Simulation summary

Formula & Symmetry & Theory & Remark & Result \\
\hline
Zr2InGe & P4/mmm, No. 123 & r²SCAN & - & conventional cell volume (4 atoms) 81.37 Å³ \\
HfSnGe2O8 & Cmm2, No. 35 & SevenNet-l3i5 (machine-learned potential) & - & unit cell volume (24 atoms) 268.8 Å³ \\
BeMn2N3 & I-4m2, No. 119 & r²SCAN+rVV10 & - & cell volume V (12 atoms) 113.8 Å³; volume per atom 9.480 Å³ \\
Ba3SrZr2Sn2O12 & I4mm, No. 107 & SevenNet-0 (machine-learned potential) & - & volume of the conventional unit cell 595.5 Å³; number of formula units Z 2 \\
Ag14Mn2Se9 & P-3, No. 147 & r²SCAN & - & unit-cell volume 563.5 Å³; number of formula units Z 1 \\
rock salt TiC & - & PET-MAD-S 1.6 (machine-learned potential) & - & unit-cell volume (8 atoms) 82.01 Å³ \\
HfU3N4 & Pm-3m, No. 221 & r²SCAN & doubtful & unit cell volume (Z = 1) 109.7 Å³; volume per atom 13.71 Å³ \\
HfSnTe4 & P2/m, No. 10 & LDA & - & cell volume V 179.9 Å³; number of atoms in the cell 6 \\
wurtzite InAs & P6_3mc, No. 186 & PBEsol & - & conventional cell volume (Z = 2) 112.9 Å³ \\
W4AlGe & I422, No. 97 & SCAN+rVV10 & - & volume of the unit cell (12 atoms) 178.8 Å³; volume per atom 14.90 Å³ \\
FrNa2Cu3P2 & R-3m, No. 166 & PBEsol & - & volume of the unit cell (hexagonal axes) 543.4 Å³; number of formula units Z 3; volume per atom 22.64 Å³ \\
fcc La & Fm-3m, No. 225 & PBE & - & unit cell volume 147.1 Å³; number of atoms in the cell 4 \\
YIr2B2C & I4/mmm, No. 139 & r²SCAN & - & unit cell volume (12 atoms) 150.0 Å³ \\
AgScS2 & I-42d, No. 122 & rVV10 & - & unit cell volume (Z = 4) 393.2 Å³ \\
Mg3W2O10 & P4_2/mnm, No. 136 & r²SCAN+U & - & unit cell volume 334.5 Å³; number of formula units Z 2 \\
ordered Zn0.5Cd0.5P2 & Pc, No. 7 & PBEsol+D3(BJ) & - & cell volume (12 atoms) 247.6 Å³ \\
KTaO3 & Cmcm, No. 63 & PBE & - & volume of the unit cell (Z = 4) 410.2 Å³ \\
Cs3LuH6 & I4/m & HSE06 & - & unit cell volume 2410 Å³; number of formula units Z 10 \\
Ni3Ag3Sn2 & Pm & PET-OMat-S (machine-learned potential) & - & volume of the conventional unit cell (8 atoms) 129.7 Å³ \\
ordered Sr0.5Ca0.5O & P-3m1, No. 164 & MACE-MPA-0 (machine-learned potential) & - & unit cell volume (16 atoms) 254.4 Å³; volume per atom 15.90 Å³ \\
NbW & R-3m, No. 166 & MACE-MPA-0 (machine-learned potential) & - & cell volume V (hexagonal axes, Z = 3) 105.8 Å³; volume per atom 17.63 Å³ \\
TaReSb & F-43m, No. 216 & PBE & - & unit cell volume (Z = 4) 248.2 Å³ \\
Sb2Se2S & Pnma, No. 62 & r²SCAN+rVV10 & - & unit cell volume (Z = 4) 543.2 Å³ \\
TcO2 & P21/c & r²SCAN & - & unit cell volume (12 atoms) 129.5 Å³; volume per atom 10.79 Å³ \\